With PBEsol+DMFT, we obtain for FeIr3 [I4/mmm, no. 139] an electronic specific heat coefficient Cel/T of 25.556 mJ/(mol K²). With PBEsol+DMFT, we obtain for Ta5Pd [P-1, no. 2] an electronic specific heat coefficient Cel/T of 10.878 mJ/(mol K²).